First-principles data

| crystal | space group | functional | lowest plasma frequency of any direction [eV] | highest plasma frequency of any direction [eV] | root-mean-square Fermi velocity [10⁵ m/s] | resistivity times mean free path [10⁻¹⁶ Ω m²] | resistivity times mean free path, along the best axis [10⁻¹⁶ Ω m²] | resistivity times mean free path, along the worst axis [10⁻¹⁶ Ω m²] |
|---|---|---|---|---|---|---|---|---|
| rhombohedral NaHf3N4 | R-3m, rhombohedral | DFT-r2SCAN | 0.73 | 4.10 | 5.99 | 26.0 | 17.6 | 550.9 |
| L12 Ni3Sn | Pm-3m, cubic | DFT-PBE | 1.56 | 1.56 | 1.42 | 34.6 | 34.6 | 34.6 |
| VRe2B4 | Immm | DFT-PBE | 3.99 | 6.79 | 5.46 | 8.4 | 6.3 | 15.2 |
| tetragonal CaZn2Al2 | I4/mmm, tetragonal | DFT-r2SCAN | 5.99 | 6.51 | 9.40 | 11.8 | 11.4 | 12.7 |